Simulation summary

La2AlRuSe6 (space group No. 123) by MACE-MPA-0 (machine-learned potential) -> volume of the conventional unit cell 237.5 Å³, number of atoms in the cell 10
NiFeScO4 (space group No. 74) by DFT (PBE) -> cell volume (Z = 4) 309.7 Å³
NbSi4C5 (space group No. 160) by DFT (PBE) -> cell volume (hexagonal axes, 30 atoms) 337.2 Å³
Ce3MnBi5 (space group No. 193) by DFT (r2SCAN) -> unit-cell volume 526.7 Å³, number of formula units Z 2, volume per atom 29.26 Å³
CaRuO5 (space group No. 14) by DFT (r2SCAN) -> unit cell volume (28 atoms) 404.6 Å³, volume per atom 14.45 Å³
Na2ScAsS4 (space group P2/m) by DFT (PBEsol) -> conventional cell volume 157.7 Å³, number of atoms in the cell 8
Bi2MnO3F3 (space group P21) by r²SCAN+rVV10 -> volume of the conventional unit cell (18 atoms) 239.9 Å³
Nb3Co4Ge4 (space group No. 71) by PET-OMat-S (machine-learned potential) -> cell volume V (22 atoms) 310.4 Å³
L12 Ti3Al (space group Pm-3m) by DFT (PBEsol) -> unit-cell volume (4 atoms) 64.21 Å³
WAgGa2 (space group No. 123) by DFT (LDA) -> volume of the unit cell 59.82 Å³, number of formula units Z 1, volume per atom 14.95 Å³
Tb3O2(SeO3)2Cl (space group No. 62) by DFT (r2SCAN) -> unit cell volume (Z = 4) 875.8 Å³, volume per atom 15.64 Å³
Cd2Ga6S11 (space group No. 5) by DFT (r2SCAN) -> cell volume (Z = 2) 863.7 Å³
Zr2Se3Te (space group No. 9) by r²SCAN+D3(BJ) -> volume of the conventional unit cell 669.3 Å³, number of formula units Z 4, volume per atom 27.89 Å³
Nb3TiC2Sn2 (space group No. 156) by DFT (PBEsol) -> unit-cell volume 122.2 Å³, number of formula units Z 1
Fr2PdBr2Cl2 (space group No. 65) by r²SCAN+rVV10 -> cell volume 559.0 Å³, number of atoms in the cell 14
AuCuSn (space group No. 129) by DFT (r2SCAN) -> volume of the conventional unit cell (6 atoms) 109.0 Å³
KAu2AsO4 (space group No. 23) by DFT (r2SCAN) -> unit-cell volume 275.3 Å³, number of atoms in the cell 16
Zn6S4SeTe (space group No. 156) by DFT (r2SCAN) -> unit-cell volume (Z = 1) 258.0 Å³, volume per atom 21.50 Å³
CaAg4Cd2Sn (space group No. 166) by DFT (PBE) -> volume of the unit cell (hexagonal axes) 522.4 Å³, number of atoms in the cell 24
MnFe4Co4Ni (space group P4mm) by PET-OMat-S (machine-learned potential) -> conventional cell volume (Z = 1) 111.4 Å³
W2GaC (space group No. 166) by DFT (PBEsol) -> volume of the unit cell (hexagonal axes, Z = 3) 156.4 Å³
Ra2AsBr (space group No. 166) by r²SCAN+rVV10 -> cell volume V (hexagonal axes, Z = 3) 499.6 Å³
Ba2SnZrO6 (space group No. 123) by rigid-ion Morse (force field) -> cell volume (10 atoms) 144.3 Å³, volume per atom 14.43 Å³
Ba2GaAs2I (space group P-4m2) by DFT (r2SCAN) -> volume of the conventional unit cell 204.0 Å³, number of formula units Z 1
Li2MgGeO4 (lithium magnesium germanate) (space group No. 91) by DFT (r2SCAN) -> unit cell volume (32 atoms) 273.6 Å³, volume per atom 8.550 Å³
Hf5Zn (space group P4/mmm) by HSEsol -> cell volume (6 atoms) 124.9 Å³
Mg2ThI6 (space group No. 156) by r²SCAN+rVV10 -> unit cell volume 315.5 Å³, number of formula units Z 1
B2NP (space group No. 26) by GAM -> cell volume V (8 atoms) 69.41 Å³, volume per atom 8.676 Å³
RbTaV2O8 (space group No. 13) by r²SCAN+rVV10 -> cell volume (Z = 2) 306.2 Å³
BeAu2SiSe4 (space group No. 121) by r²SCANh -> unit-cell volume 352.4 Å³, number of atoms in the cell 16, volume per atom 22.02 Å³
rutile-type rhodium dioxide by vdW-DF-cx -> cell volume 61.97 Å³, number of atoms in the cell 6
Nb2Fe2In (space group No. 127) by MACE-MPA-0 (machine-learned potential) -> cell volume V 154.9 Å³, number of formula units Z 2